According to r2SCAN meta-GGA, MnAg2Au5 [I4/mmm] has a Fermi-level density of states g(EF) in the presence of SOC of 0.33 per eV per atom.
According to r2SCAN meta-GGA, tetragonal MgPtAuIn [#99] has a Fermi-level density of states g(EF) in the presence of SOC of 0.29 per eV per atom.